First-principles data

* BaCa(CO3)2 in R3m: DFT (r2SCAN) conventional cell volume (hexagonal axes) 399.9 Å³, number of atoms in the cell 30
* TaWMo<sub>4</sub>CuIr in Pmm2: DFT (r2SCAN) conventional cell volume (8 atoms) 122.7 Å³
* Sr3ZrNb2O9 in P-3m1: DFT (PBE) conventional cell volume 206.4 Å³, number of atoms in the cell 15
* Cs<sub>2</sub>AgTeBr<sub>6</sub> in I4/mmm: r2SCAN+rVV10 conventional cell volume 706.2 Å³, number of formula units Z 2
* Tl<sub>2</sub>Cd<sub>2</sub>Te<sub>3</sub> in Imm2: r2SCAN+rVV10 conventional cell volume 459.2 Å³, number of formula units Z 2
* KMg<sub>4</sub>Bi<sub>3</sub> in P4/mmm: DFT (PBEsol) conventional cell volume (8 atoms) 249.8 Å³
* H<sub>5</sub>AsCl<sub>2</sub> in Imm2: HSE06+D3(BJ) conventional cell volume 300.6 Å³, number of formula units Z 2
* Sr<sub>3</sub>BPO<sub>3</sub> in P6<sub>3</sub>/mmc: PET-MAD-S 1.6 (machine-learned potential) conventional cell volume 304.9 Å³, number of atoms in the cell 16
* SrMgAgBi in F-43m: DFT (LDA) conventional cell volume (16 atoms) 404.1 Å³
* CoAu<sub>2</sub>Ag in I4/mmm: DFT (PBE) conventional cell volume (16 atoms) 263.4 Å³, volume per atom 16.46 Å³
* GaAlO<sub>3</sub> in R-3: DFT (r2SCAN) conventional cell volume (hexagonal axes) 271.8 Å³, number of formula units Z 6
* Cu2AgIn in Fm-3m: DFT (r2SCAN) conventional cell volume (Z = 4) 244.5 Å³
* SrTi<sub>2</sub>C<sub>2</sub> in I4/mmm: DFT (r2SCAN) conventional cell volume (Z = 2) 167.3 Å³, volume per atom 16.73 Å³
* CaMn<sub>2</sub>SnO<sub>6</sub> in R3: r2SCAN+U conventional cell volume (hexagonal axes, 30 atoms) 348.9 Å³
* CaCo<sub>2</sub>As<sub>2</sub> in I4/mmm: DFT (PBEsol) conventional cell volume (10 atoms) 157.7 Å³
* Na4ScPu3S8 in R-3m: DFT (r2SCAN) conventional cell volume (hexagonal axes, 48 atoms) 1099 Å³
* Pb2YAgTe4 in Cmmm: r2SCAN+rVV10 conventional cell volume (16 atoms) 505.0 Å³
* Ni<sub>2</sub>Pd<sub>2</sub>Cu in Cmcm: DFT (PBEsol) conventional cell volume 247.4 Å³, number of atoms in the cell 20
* carbon diselenide in Cmce: r2SCAN+rVV10 conventional cell volume 338.9 Å³, number of formula units Z 4
* Rb<sub>2</sub>MgSiSe<sub>4</sub> in I-42m: DFT (PBEsol) conventional cell volume (Z = 2) 444.4 Å³
* Au<sub>4</sub>Al<sub>3</sub> in I4/mmm: DFT (r2SCAN) conventional cell volume 230.6 Å³, number of formula units Z 2, volume per atom 16.47 Å³
* La<sub>2</sub>W in I4/mmm: DFT (r2SCAN) conventional cell volume (Z = 2) 179.0 Å³
* ZrHf2SSe5 in P3m1: r2SCAN+rVV10 conventional cell volume (Z = 1) 223.8 Å³
* BiMg<sub>2</sub>O<sub>4</sub> in C2/m: DFT (r2SCAN) conventional cell volume (28 atoms) 359.2 Å³